Within r2SCAN+rVV10, C28H18N4O4S4 (P-1) is found to have a closest C–H contact distance of 1.08 angstrom, a closest C–N contact distance of 1.15 angstrom, a distance between nearest carbon atoms of 1.34 angstrom, a closest C–O contact distance of 1.36 angstrom and a closest C–S contact distance of 1.75 angstrom.
Within DFT-r2SCAN, Sc4Ir2Pt (R-3m, no. 166) is found to have a closest Sc–Ir contact distance of 2.73 angstrom and a closest Sc–Pt contact distance of 2.81 angstrom.